Simulation summary

As measured, ZnGeP2 (I-42d) has a formation enthalpy of -96.7 kJ/mol. PET-OMAD-S (machine-learned potential) predicts that chalcopyrite ZnGeP2 (I-42d) has a formation energy per atom of -0.21 eV/atom.
GGA-PBE predicts that W2AgPt (Pmm2, orthorhombic) has a formation energy per atom of 0.24 eV/atom.
r2SCAN+rVV10 predicts that RbBa4Bi3O (I4/mcm, tetragonal) has a formation energy per atom of -1.48 eV/atom.
r2SCAN+rVV10 predicts that Rb2ZnO2 (I4/mmm, tetragonal) has a formation energy per atom of -1.43 eV/atom.